First-principles data

Calculations on Pt2Au3Al10 in Immm with DFT-r2SCAN yield a ratio of the second-greatest to the greatest of the three principal plasma energies of 0.97.
Calculations on Hg4TaCl6 in C2/m with r2SCAN+rVV10 yield a ratio of the second-greatest to the greatest of the three principal plasma energies of 0.96.
With DFT-r2SCAN, we obtain for B20 cobalt monosilicide in P2_13 (remark: only rough, in a semimetal) a ratio of the second-greatest to the greatest of the three principal plasma energies of 1.
Calculations on LuCBr in C2/m with r2SCAN+rVV10 yield a ratio of the second-greatest to the greatest of the three principal plasma energies of 0.74.
Calculations on ThPt2 in I4/mmm with DFT-r2SCAN yield a ratio of the second-greatest to the greatest of the three principal plasma energies of 1.
Calculations on KNa2Bi3 in P4/mmm with r2SCAN+rVV10 yield a ratio of the second-greatest to the greatest of the three principal plasma energies of 1.
With r2SCAN+rVV10, we obtain for NbSeS in P6_3mc a ratio of the second-greatest to the greatest of the three principal plasma energies of 1.
Calculations on HfTa12O29 in I-4m2 with DFT-r2SCAN yield a ratio of the second-greatest to the greatest of the three principal plasma energies of 1, a mean ε2 of the transitions between bands from 800 to 2500 nm of 2.4, a mean absorption of a small sphere in water from 700 to 1350 nm of 27.5 μm² per μm³ and a mean absorption of a small sphere in water from 400 to 700 nm of 7.3 μm² per μm³.